Calculated properties

At the r2SCAN level, Sc6RuSn2 in P-62m shows a μ_Ru of -0.09 μ_B. According to r2SCAN, vacancy-ordered double perovskite potassium hexabromoosmate (+2% uniaxial strain along [111], other dimensions held) has a computed band gap of 0.00 eV. At the PBEsol level, MgSbAs in Pna21 shows a directional harmonic mean hole mass ⟨1/mh*⟩⁻¹ of 0.448 mₑ, a GH of 13.53 GPa, a Hill Young's modulus EH of 36.30 GPa, a highest phonon frequency at q = 0 for the cell used in the calculation of 301.4 1/cm, an enthalpy of mixing ΔH_mix from the Pna21 end members MgSb2 and MgAs2 of 7.078 meV per atom and a Hill-averaged Poisson ratio of 0.342. According to r2SCAN+rVV10, Pb2Te3 in C2/c has a bulk elastic modulus of 31 GPa.